Computed values

compound, space group, functional, absorption of a small sphere in water (400 to 700 nm) [μm²/μm³], absorption of a small sphere in water (700 to 1350 nm) [μm²/μm³]
Ca2CuSn3, Pmm2, r2SCAN, 11, 7.5
Pd3Al2, I4/mmm, r2SCAN, 35, 3.0
WMo15, Cmmm, r2SCAN, 8.8, 4.7
Th2Co, C2/m, r2SCAN, 11, 3.2
ZnC, P-3m1, r²SCAN+rVV10, 15, 4.2
Ca2Ir2In3Ga, Cm, r2SCAN, 19, 6.3
Ni2RuPdAl4, R-3m, r2SCAN, 24, 4.9
Ti4GaC2P, P-6m2, r2SCAN, 13, 5.8
Sr2CuZn7, P-4m2, r2SCAN, 23, 3.5
TiMnRuGe, I-4m2, r2SCAN, 9.3, 4.0
Y5Se2S5, C2/m, r2SCAN, 2.3, 9.8
Y2PdN2, I4/mmm, r2SCAN, 21, 3.9
Hf4MnIn3, P4/mmm, r2SCAN, 14, 6.0
Sr3Pt8Ag, R3m, r2SCAN, 19, 4.9
ZrTi2Ru, P4/mmm, r2SCAN, 11, 4.0
Sc5As4Te, Immm, r2SCAN, 11, 5.2
Sr2CoReO6, R-3, r²SCAN+U, 6.7, 0.53
YMg6Zr, P-6m2, r2SCAN, 18, 5.6
Y6C2NS3, C2/m, r2SCAN, 12, 13
RhCu2Zn4, Cmmm, r2SCAN, 21, 3.3
Sc2Ni2In, P4/mbm, r2SCAN, 17, 4.9
Ca8Pd2Al, C2/m, r2SCAN, 46, 5.7
Ti6As2O, C2/m, r2SCAN, 15, 4.8
YRh4ZnGa2, P4/mmm, r2SCAN, 13, 4.9
VRhZn, P4/nmm, r2SCAN, 9.0, 2.8
Mg2PdAg5, Pbam, r2SCAN, 34, 1.4
Ca2Zn2In, C2/m, r2SCAN, 25, 5.4
La2Mg3Ag, Pmm2, r2SCAN, 23, 4.6
Sc3Mg2Zn2, C2/m, r2SCAN, 20, 6.6
Sr2IrCu3Ge4, P-4m2, r2SCAN, 28, 4.3
Mg2RhPt3Si4, P-4m2, r2SCAN, 18, 5.9
Mn2CrSi, Fm-3m, r2SCAN, 12, 6.0